{"compound": "Li3Ga2", "space_group": "R-3m", "method": "r2SCAN meta-GGA", "(ρλ)_max (worst transport axis) [×10⁻¹⁶ Ω m²]": 18.1}
{"compound": "Ni₁₂TaSi₃", "space_group": "P4/mmm, tetragonal", "method": "r2SCAN meta-GGA", "(ρλ)_max (worst transport axis) [×10⁻¹⁶ Ω m²]": 112}
{"compound": "GaPd₈Sb₂", "space_group": "C2/m, monoclinic", "method": "r2SCAN meta-GGA", "(ρλ)_max (worst transport axis) [×10⁻¹⁶ Ω m²]": 20.3}
{"compound": "Cu₉Mg₂Sr", "space_group": "P6₃/mmc, hexagonal", "method": "r2SCAN meta-GGA", "(ρλ)_max (worst transport axis) [×10⁻¹⁶ Ω m²]": 20.6}
{"compound": "Ir₆PuSi₄", "space_group": "P-6m2, hexagonal", "method": "r2SCAN meta-GGA", "(ρλ)_max (worst transport axis) [×10⁻¹⁶ Ω m²]": 52.1}
{"compound": "ScNiZn5", "space_group": "P4/mmm", "method": "r2SCAN meta-GGA", "(ρλ)_max (worst transport axis) [×10⁻¹⁶ Ω m²]": 12.2}
{"compound": "La3IrPd2", "space_group": "Cmmm", "method": "r2SCAN meta-GGA", "(ρλ)_max (worst transport axis) [×10⁻¹⁶ Ω m²]": 19.5}
{"compound": "Sn₂Mg₃La", "space_group": "C2/m, monoclinic", "method": "r2SCAN meta-GGA", "(ρλ)_max (worst transport axis) [×10⁻¹⁶ Ω m²]": 41.6}